First-principles data

Within r²SCAN, HfMn2Ga5 (I4/mmm) is found to have a K$_{0}$ of 99 GPa.
Sc$_{6}$AsSe$_{5}$ (C2/m) was studied in r²SCAN, where its K$_{0}$ equals 84 GPa.